Crystal; Symmetry; Method; Result
NdCsP4O12; No. 14; r2SCAN; "average net Bader charge per Cs atom 0.92 e; average net Bader charge per Nd atom 2.41 e; average net Bader charge per P atom 3.87 e; average net Bader charge per O atom -1.57 e"
CoFeLaB2; No. 119; r2SCAN; "average net Bader charge per La atom 1.54 e; average net Bader charge per Fe atom -0.01 e; average net Bader charge per Co atom -0.19 e; average net Bader charge per B atom -0.67 e"